Computed values

Compound & Space group & Theory & Result \\
\hline
Mg-Ta-Pt compound MgTa$_2$Pt$_9$ & P4/mmm & r2SCAN & energy above the convex hull 16 meV/atom; cohesive energy (E$_{coh}$) 6.48 eV/atom; N(E$_F$) 0.08 per eV per atom; band value of the electronic specific heat coefficient 2.3 mJ/(mol K²); ρ 19.1 g/cc; energy of formation including the spin-orbit interaction -0.730 eV/atom \\
SrPd$_2$GeAs & I4mm & r2SCAN & energy above the convex hull 29 meV/atom; cohesive energy (E$_{coh}$) 4.15 eV/atom; N(E$_F$) 0.44 per eV per atom; band value of the electronic specific heat coefficient 5.20 mJ/(mol K²); ρ 7.52 g/cc \\